With DFT-PBEsol, we obtain for Ta2ZnAl (Amm2) a unit-cell volume (8 atoms) of 128.0 Å³ and a volume per atom of 16.00 Å³.

Calculations on La2MgPd3Ga4 (P-4m2, tetragonal) with DFT-r2SCAN yield a conventional cell volume (10 atoms) of 202.8 Å³ and a volume per atom of 20.28 Å³.

With r2SCAN+rVV10, we obtain for LaPdCu2 (R3m) a cell volume V (hexagonal axes, 12 atoms) of 228.3 Å³.

Calculations on Mo5S6Se4 (Cm, monoclinic) with GFN1-xTB (tight binding) (remark: doubtful: it relaxed to a cell whose proportions differ from the given one's by over 8%) yield a volume of the conventional unit cell (30 atoms) of 559.1 Å³.

With r2SCAN+D3(BJ), we obtain for CO2 (R-3m) (remark: doubtful: two programs disagree under rVV10) a volume of the unit cell (hexagonal axes) of 126.5 Å³ and a number of atoms in the cell of 9.

With DFT-PBEsol, we obtain for SrInAs (P3m1, trigonal) a unit cell volume of 87.32 Å³ and a number of atoms in the cell of 3.

With DFT-r2SCAN, we obtain for LuTiSi (P4/nmm) a unit cell volume of 117.2 Å³ and a number of atoms in the cell of 6.

Calculations on AlB4N5 (I-4m2) with DFT-PBEsol yield a volume of the conventional unit cell (Z = 2) of 133.8 Å³ and a volume per atom of 6.689 Å³.

With revPBE, we obtain for CaLu2CrO6 (R-3) a unit-cell volume (hexagonal axes, Z = 3) of 394.1 Å³.

Calculations on KCuZrTeSe2 (P21/m, monoclinic) with DFT-r2SCAN yield a unit cell volume of 320.6 Å³ and a number of atoms in the cell of 12.

With DFT-r2SCAN, we obtain for SrNi2Rh (Pmmn) a conventional cell volume (8 atoms) of 156.6 Å³.

With DFT-PBE, we obtain for Y2HfO5 (Cmcm, orthorhombic) a volume of the unit cell of 501.5 Å³ and a number of formula units Z of 4.

Calculations on AlB3P4 (P-43m, cubic) with DFT-PBEsol yield a unit-cell volume of 109.5 Å³, a number of formula units Z of 1 and a volume per atom of 13.68 Å³.

With GFN1-xTB (tight binding), we obtain for Ti5CN4 (I4/m, tetragonal) a unit cell volume of 186.7 Å³ and a number of formula units Z of 2.

With DFT-r2SCAN, we obtain for Ti3Bi2 (R-3m, rhombohedral) a unit-cell volume (hexagonal axes) of 647.1 Å³, a number of formula units Z of 6 and a volume per atom of 21.57 Å³.

With DFT-PBEsol, we obtain for δ-LiAlO2 a unit-cell volume of 125.4 Å³ and a number of formula units Z of 4.

With DFT-r2SCAN, we obtain for TiCuIn (P63/mmc, hexagonal) a unit-cell volume of 100.1 Å³ and a number of atoms in the cell of 6.

Calculations on Ag3P (Pmmn, orthorhombic) with r2SCAN-L yield a unit cell volume of 138.9 Å³, a number of formula units Z of 2 and a volume per atom of 17.36 Å³.

Calculations on TaW5Li4 (Cmmm, orthorhombic) with MACE-MPA-0 (machine-learned potential) yield a volume of the conventional unit cell of 319.1 Å³ and a number of atoms in the cell of 20.

Calculations on LiYI4 (P2/m) with r2SCAN+D3(BJ) yield a cell volume of 222.3 Å³ and a number of formula units Z of 1.

With DFT-HSE06, we obtain for Ca3Zn3Te2O12 garnet a unit cell volume (Z = 8) of 2000 Å³.

With RPBE, we obtain for BiCdO2Cl (P21/m, monoclinic) (remark: it relaxed far from the starting structure) a conventional cell volume of 228.8 Å³, a number of atoms in the cell of 10 and a volume per atom of 22.88 Å³.

Calculations on HfSiTe (I4/mmm) with r2SCAN+D4 yield a volume of the unit cell (12 atoms) of 274.0 Å³.

With r2SCAN+rVV10, we obtain for Sr2LaN2 (R-3m, rhombohedral) a cell volume (hexagonal axes) of 371.6 Å³ and a number of atoms in the cell of 15.

With r2SCANh, we obtain for W8Sb16O47S (P1, triclinic) a conventional cell volume (72 atoms) of 1045 Å³ and a volume per atom of 14.51 Å³.

Calculations on hexagonal close-packed Ar with HSE06+D3 yield a cell volume (2 atoms) of 84.90 Å³.

Calculations on WPt3S8 (C2/m) with r2SCAN+rVV10 yield a volume of the conventional unit cell of 454.5 Å³ and a number of atoms in the cell of 24.

With MS1, we obtain for LaNiSi (I41md, tetragonal) a cell volume (12 atoms) of 242.3 Å³.

Calculations on Zn2Ga2Sn2BiSb5 (C2) with DFT-HSE06 yield a unit cell volume of 752.6 Å³, a number of formula units Z of 2 and a volume per atom of 31.36 Å³.

Calculations on RbNaAsH (P3m1) with DFT-PBEsol yield a unit cell volume of 102.4 Å³ and a number of formula units Z of 1.

With r2SCAN+rVV10, we obtain for β-ReCl4 (P2/c) a unit-cell volume of 474.8 Å³ and a number of atoms in the cell of 20.

Calculations on Ni3Sn2Sb (Cmcm, orthorhombic) with PET-OMat-S (machine-learned potential) yield a cell volume of 417.2 Å³ and a number of atoms in the cell of 24.